DFT results

Within DFT (LDA), tetragonal Al₆P₅As (P4̄m2) is found to have a cell volume (12 atoms) of 246.3 Å³.